Simulation summary

crystal & symmetry & method & result \\
\hline
Ba2Bi2O2Se3 & C2/m & r²SCAN+rVV10 and r²SCAN & electron Fröhlich coupling constant 2.07; electron polaron stabilization energy 51 meV; average LO phonon energy 24 meV \\
Sr6SnO8 & Fm-3m & r2SCAN & electron Fröhlich coupling constant 2.10; electron polaron stabilization energy 127 meV; m*_pol (electron) 0.60 m₀; Fröhlich electron-phonon coupling parameter for holes 4.58; binding energy E_pol of a hole polaron 287 meV \\
α-Ag3VO4 & - & r2SCAN & electron Fröhlich coupling constant 2.25; electron polaron stabilization energy 78 meV; m*_pol (electron) 2.4 m₀; Fröhlich electron-phonon coupling parameter for holes 2.16; binding energy E_pol of a hole polaron 75 meV; polaronic hole mass 2.1 m₀ \\
YRhTeO6 & P-31c & r2SCAN & electron Fröhlich coupling constant 4.68; electron polaron stabilization energy 286 meV; average LO phonon energy 57 meV \\
Ca2Mg(BO3)2 & C2/m & r2SCAN & electron Fröhlich coupling constant 3.78; electron polaron stabilization energy 247 meV; m*_pol (electron) 2.3 m₀; Fröhlich electron-phonon coupling parameter for holes 5.52; average LO phonon energy 62 meV \\
La3YSc4O12 & Pm & r2SCAN & electron Fröhlich coupling constant 3.36; electron polaron stabilization energy 245 meV; m*_pol (electron) 3.5 m₀; average LO phonon energy 70 meV \\
zabuyelite (Li2CO3) & C2/c & r2SCAN & electron Fröhlich coupling constant 4.83; electron polaron stabilization energy 412 meV; Fröhlich electron-phonon coupling parameter for holes 9.90; average LO phonon energy 78 meV \\
MgIn2Te2Se2 & C2 & r²SCAN+rVV10 and r²SCAN & electron Fröhlich coupling constant 0.466; electron polaron stabilization energy 11 meV; m*_pol (electron) 0.20 m₀; Fröhlich electron-phonon coupling parameter for holes 0.859; binding energy E_pol of a hole polaron 21 meV; polaronic hole mass 0.44 m₀ \\
Sr2MgAsP & Cmc21 & r²SCAN+rVV10 and r²SCAN & electron Fröhlich coupling constant 0.964; electron polaron stabilization energy 29 meV; m*_pol (electron) 0.47 m₀; Fröhlich electron-phonon coupling parameter for holes 1.22; binding energy E_pol of a hole polaron 37 meV; polaronic hole mass 0.78 m₀ \\
Ba2LaBiO6 & R-3 & r2SCAN & electron Fröhlich coupling constant 2.39; electron polaron stabilization energy 120 meV; m*_pol (electron) 0.87 m₀; average LO phonon energy 49 meV \\
GeSiSe3 & C2/m & r²SCAN+rVV10 and r²SCAN & electron Fröhlich coupling constant 0.550; electron polaron stabilization energy 16 meV; m*_pol (electron) 0.41 m₀; Fröhlich electron-phonon coupling parameter for holes 0.899; binding energy E_pol of a hole polaron 27 meV; polaronic hole mass 1.0 m₀ \\
YScO3 & Ibca & r2SCAN & electron Fröhlich coupling constant 2.37; electron polaron stabilization energy 187 meV; average LO phonon energy 76 meV \\
Sr2MgBiP & Cmc21 & r²SCAN+rVV10 and r²SCAN & electron Fröhlich coupling constant 0.904; electron polaron stabilization energy 22 meV; m*_pol (electron) 0.42 m₀; Fröhlich electron-phonon coupling parameter for holes 0.839; binding energy E_pol of a hole polaron 20 meV; polaronic hole mass 0.34 m₀ \\
NaCl & - & r2SCAN & electron Fröhlich coupling constant 3.03; electron polaron stabilization energy 103 meV; m*_pol (electron) 0.76 m₀; Fröhlich electron-phonon coupling parameter for holes 7.64; average LO phonon energy 32 meV \\
ordered W0.5Mo0.5Se2 & P-6m2 & r²SCAN+rVV10 and r²SCAN & electron Fröhlich coupling constant 0.020; electron polaron stabilization energy 0.71 meV; m*_pol (electron) 0.56 m₀; Fröhlich electron-phonon coupling parameter for holes 0.026; binding energy E_pol of a hole polaron 0.90 meV; polaronic hole mass 0.90 m₀ \\
SrLaCuSe3 & Cmcm & r²SCAN+rVV10 and r²SCAN & electron Fröhlich coupling constant 1.77; electron polaron stabilization energy 41 meV; m*_pol (electron) 1.1 m₀; Fröhlich electron-phonon coupling parameter for holes 2.04; binding energy E_pol of a hole polaron 47 meV; polaronic hole mass 1.7 m₀ \\
HgCd2Se2S & Cmc21 & r²SCAN+rVV10 and r²SCAN & electron Fröhlich coupling constant 0.385; electron polaron stabilization energy 8.8 meV; m*_pol (electron) 0.076 m₀; Fröhlich electron-phonon coupling parameter for holes 1.13; binding energy E_pol of a hole polaron 26 meV; average LO phonon energy 23 meV \\
ordered HgSn0.5Si0.5P2 & I-4 & r2SCAN & electron Fröhlich coupling constant 0.134; electron polaron stabilization energy 3.4 meV; m*_pol (electron) 0.072 m₀; Fröhlich electron-phonon coupling parameter for holes 0.323; binding energy E_pol of a hole polaron 8.2 meV; average LO phonon energy 25 meV \\
Ba2In2O5 & I-42m & r2SCAN & electron Fröhlich coupling constant 1.86; electron polaron stabilization energy 94 meV; m*_pol (electron) 0.53 m₀; Fröhlich electron-phonon coupling parameter for holes 4.44; binding energy E_pol of a hole polaron 233 meV; polaronic hole mass 6.7 m₀ \\